First-principles data

r2SCAN+U predicts that V3Ca3Sr2O13 [P-6, hexagonal] has a cell volume of 605.6 Å³, a number of formula units Z of 2 and a volume per atom of 14.42 Å³.
SevenNet-0+D3(BJ) (machine-learned potential) gives AgCaSb [P63mc, hexagonal] a unit-cell volume of 144.0 Å³ and a number of atoms in the cell of 6.
DFT-PBE predicts that ferroelectric alpha-K2ZnBr4 [P21] has a cell volume of 504.6 Å³, a number of formula units Z of 2 and a volume per atom of 36.04 Å³.
r2SCAN+rVV10 predicts that Ga5Ni3GeSe12 [Cm, monoclinic] has a unit cell volume (Z = 2) of 952.1 Å³.
MACE-MPA-0 (machine-learned potential) predicts that WRuO5 [Amm2, orthorhombic] has a unit-cell volume of 190.7 Å³ and a number of atoms in the cell of 14.
r2SCAN+U gives HfTiO4 [P2/c] a unit cell volume of 133.3 Å³ and a number of atoms in the cell of 12.
DFT (r2SCAN) predicts that CrSbO4 [Cmmm, orthorhombic] has a unit cell volume (Z = 2) of 129.6 Å³.
DFT (LDA) gives CTe2 [Pa-3, cubic] a volume of the conventional unit cell (12 atoms) of 367.3 Å³.
r2SCAN+rVV10 gives Lu4Pt3Sb4 [P-43m] a volume of the conventional unit cell of 260.0 Å³ and a number of formula units Z of 1.
DFT (r2SCAN) predicts that LiAg5F8 [C2] has a cell volume V (28 atoms) of 370.4 Å³.
DFT-PBE gives AgIr [P-6m2, hexagonal] a cell volume (2 atoms) of 31.86 Å³.
r2SCAN+D3(BJ) predicts that ScCsH2P2O8 [P21/c, monoclinic] has a unit cell volume of 711.4 Å³, a number of formula units Z of 4 and a volume per atom of 12.70 Å³.
DFT (r2SCAN) gives Mg4HgO5 [C2/m] a unit cell volume of 208.0 Å³, a number of atoms in the cell of 20 and a volume per atom of 10.40 Å³.
rev-vdW-DF2 gives ordered TiSnS2.5Se1.5 [Pm, monoclinic] a unit cell volume of 267.9 Å³ and a number of atoms in the cell of 12.
DFT (r2SCAN) gives Cd2SrGe2 [I4/mmm, tetragonal] a cell volume V of 239.4 Å³ and a number of formula units Z of 2.
DFT-PBE gives Fe2KN2 [I4/mmm, tetragonal] a unit cell volume (Z = 2) of 131.4 Å³ and a volume per atom of 13.14 Å³.
DFT (LDA) predicts that ScKF4 [I-4m2, tetragonal] has a unit cell volume of 179.5 Å³ and a number of atoms in the cell of 12.
PW91 gives TiPbO3 [Amm2, orthorhombic] a cell volume V (10 atoms) of 129.8 Å³.
DFT-PBEsol gives Pd5Ru [C2/m, monoclinic] a unit cell volume (12 atoms) of 171.4 Å³.
rev-vdW-DF2 gives BiBaF6 [C2/m, monoclinic] (remark: doubtful: it relaxed to a cell whose proportions differ from the given one's by over 8%) a cell volume V (16 atoms) of 262.3 Å³.
hybrid DFT (HSE06) predicts that Ag2PbCdCl6 [R3] has a cell volume V (hexagonal axes) of 797.5 Å³ and a number of atoms in the cell of 30.
DFT (r2SCAN) gives AuY3 [Pnma, orthorhombic] a conventional cell volume of 465.4 Å³ and a number of formula units Z of 4.
DFT (r2SCAN) predicts that NiPt7 [Fm-3m, cubic] has a unit-cell volume of 475.4 Å³ and a number of formula units Z of 4.
SevenNet-l3i5 (machine-learned potential) predicts that Ti2LaNaO6 [R3, rhombohedral] has a cell volume V (hexagonal axes, 30 atoms) of 357.1 Å³.
DFT (LDA) predicts that HfZrGe2O8 [I-4] has a volume of the unit cell (24 atoms) of 243.1 Å³.
PBE+D3(BJ) gives HfSSe [P63mc, hexagonal] a unit-cell volume of 137.0 Å³ and a number of formula units Z of 2.
DFT (r2SCAN) gives Os6B7H [P63/mmc, hexagonal] a cell volume of 265.2 Å³ and a number of formula units Z of 2.
hybrid DFT (HSE06) predicts that SrGeN2 [I-42d, tetragonal] has a cell volume (Z = 4) of 229.0 Å³.
HISS gives Hf6ZrTiN2 [Fm-3m] a volume of the unit cell of 721.7 Å³ and a number of formula units Z of 4.
DFT (r2SCAN) predicts that AlPdBa [P63/mmc, hexagonal] has a unit cell volume (Z = 2) of 168.8 Å³.
hybrid DFT (HSE06) predicts that GaNbO4 [I41md] has a conventional cell volume (24 atoms) of 259.4 Å³.
DFT-PBEsol gives cotunnite (PbCl2) a unit cell volume of 306.3 Å³, a number of formula units Z of 4 and a volume per atom of 25.53 Å³.